Computed values

r2SCAN meta-GGA gives trigonal CaScCu2Ga2 [P-3m1, no. 164] a conventional cell volume of 110.9 Å³, a number of atoms in the cell of 6 and a volume per atom of 18.49 Å³.

DFT (PBEsol) gives orthorhombic lithium stannate [Cmmm, no. 65] a unit cell volume (Z = 2) of 124.9 Å³.

DFT (PBEsol) predicts that tetragonal AgGaSn [I4mm, no. 107] has a cell volume V of 119.8 Å³ and a number of atoms in the cell of 6.

WC predicts that monoclinic ZrSn2PtSe8 [C2/m, no. 12] has a volume of the conventional unit cell of 620.1 Å³ and a number of atoms in the cell of 24.

r2SCAN meta-GGA gives hexagonal Hf2TlC [P6_3/mmc, no. 194] a unit cell volume of 141.8 Å³, a number of formula units Z of 2 and a volume per atom of 17.72 Å³.

r2SCAN meta-GGA gives tetragonal HfZrN2O [I4mm, no. 107] a volume of the unit cell (10 atoms) of 174.8 Å³.

r²SCAN+rVV10 predicts that triclinic NaLi3PtO4 [P1, no. 1] has a unit cell volume of 195.6 Å³ and a number of atoms in the cell of 18.

r²SCAN+rVV10 gives monoclinic TlAuHfTe3 [P2_1/m, no. 11] a volume of the unit cell (Z = 2) of 349.3 Å³.

r²SCAN+rVV10 gives double perovskite cesium sodium scandium chloride a cell volume of 1126 Å³, a number of atoms in the cell of 40 and a volume per atom of 28.16 Å³.

r²SCAN+D4 gives trigonal AlGeSe [P-3m1, no. 164] a volume of the unit cell of 154.1 Å³ and a number of formula units Z of 2.

PET-MAD-S 1.6 (machine-learned potential) predicts that trigonal GaAlN2 [P3m1, no. 156] has a cell volume V (4 atoms) of 43.62 Å³ and a volume per atom of 10.90 Å³.

DFT (PBEsol) gives tetragonal TaTiC2 [P4/mmm, no. 123] a volume of the conventional unit cell (Z = 1) of 41.92 Å³ and a volume per atom of 10.48 Å³.

r2SCAN meta-GGA predicts that tetragonal Be2GePbP4 [I-4, no. 82] has a conventional cell volume (16 atoms) of 306.2 Å³.

vdW-DF2 gives cubic aluminum nitride [Fm-3m, no. 225] a cell volume (8 atoms) of 71.76 Å³ and a volume per atom of 8.970 Å³.

DFT (PBEsol) predicts that monoclinic Cu2CdIn2Se5 [Cm, no. 8] has a conventional cell volume of 497.0 Å³, a number of atoms in the cell of 20 and a volume per atom of 24.85 Å³.

r2SCAN meta-GGA predicts that CaHfCl6 [R-3] has a volume of the unit cell (hexagonal axes, 24 atoms) of 644.3 Å³.